| Compound | Symmetry | System | Functional | Remark | Result |
|---|---|---|---|---|---|
| In2O3 | R3m | - | DFT (PBEsol) | doubtful | static dielectric constant 17 |
| SrIn2Sn | P4/mmm | - | r2SCAN meta-GGA | - | width of the hyperbolic range of photon energy 0.00 eV; chroma C* 1; lightness L* 90; redness a* 1; yellowness b* 0.00; least plasma energy over polarisations 7.00 eV |
| cotunnite-type EuCl2 | - | - | HSE06 hybrid DFT | - | band gap by HSE06 3.37 eV |
| CuZnSn3P5 | P21 | - | r2SCAN+rVV10, averaged at 300 K | - | mean hole mass 0.45 mₑ |
| RbMg3Co2In6 | P6/mmm | - | PBEsol+DMFT at 600 K with a fixed double counting | - | magnetic ions' share of the states at the poorer edge of the gap by DMFT, taken as 0 if there is no gap or a wide band sets it 0.0 % |
| NH4Cl3 | R3m | - | evGW0 from r2SCAN | - | least direct gap by evGW0 5.87 eV |
| AlRhCu6 | P-6m2 | - | r2SCAN meta-GGA | - | volume 12 Å³ per atom |
| MgHgTe2 | P-4m2 | - | HSE06 hybrid DFT | - | volume 35 Å³ per atom |
| Ba2CdSb2 | Cmc21 | - | DFT (PBE) | - | volume 39 Å³ per atom |
| Zr3CdN | Pm-3m | - | r2SCAN meta-GGA | - | volume 18 Å³ per atom |
| Ba2TiTaO6 | P4/mmm | - | DFT-LDA | - | density 7.780 g/cm³; mean distance to the nearest neighbour 2.146 Å; lattice constant a 3.998 Å; mean distance from the Ti site to its 6 nearest neighbours 2.005 Å |
| KAtF6 | Fm-3m | - | PBE0 | - | computed least direct gap 7.28 eV; density 2.88 g/cm³; energy above competing phases -34 meV/atom |
| K2Al2As2O7 | R-3m | - | r2SCAN+rVV10 | - | density 3.07 g/cm³; energy above competing phases 28 meV/atom; cohesive energy 5.06 eV/atom |
| SiICl | P21/m | - | HSE06 hybrid DFT | - | computed least direct gap 2.13 eV |
| KBP2O7 | P-1 | - | r2SCAN meta-GGA | - | electronic permittivity 2.21 |
| Zr2TcRu | Fm-3m | - | r2SCAN meta-GGA | - | density 9.10 g/cm³; cohesive energy 6.58 eV/atom; states at Fermi level 0.41 per eV per atom |
| Nb2IrCu | Pmm2 | on the lattice of Mo2IrCu | r2SCAN meta-GGA | - | mean distance to the nearest neighbour 2.671 Å; mean distance from the Nb site to its 12 nearest neighbours 2.727 Å |
| CsLaMgTe2S | Cmcm | - | r2SCAN meta-GGA | - | computed gap's slope with the logarithm of the volume 2.83 eV; gap's slope with pressure -158.2 meV per GPa; computed least direct gap's slope with the logarithm of the volume 1.40 eV |
| BaSnB2Se6 | R-3 | - | HSE06 hybrid DFT | - | computed least direct gap 1.44 eV |
| LiAlS2 | Pna21 | - | G0W0 with the Bethe-Salpeter equation (from r2SCAN) | - | computed optical gap by G0W0 and the Bethe-Salpeter equation 5.77 eV; energy of the lowest direct exciton by G0W0 and the Bethe-Salpeter equation 5.78 eV; computed binding energy of the exciton that the optical gap counts 0.56 eV |
| AgCu2Sb | P-6m2 | - | r2SCAN meta-GGA | - | resistivity times mean free path, ρλ (in the basal plane) 8.803 10⁻¹⁶ Ω m²; resistivity times mean free path, ρλ (along c) 7.888 10⁻¹⁶ Ω m² |
| MgThF6 | Fm-3m | - | PBE0 | - | computed least direct gap 9.97 eV; density 4.08 g/cm³; energy above competing phases 51 meV/atom |
| CrTi2O5 | Pmma | - | r2SCAN+U | - | density 4.35 g/cm³; energy above competing phases 86 meV/atom |
| CrOCl | Pmmn | free-standing 2D crystal, 2 layers | rev-vdW-DF2 | - | cleavage energy 0.2 J/m² |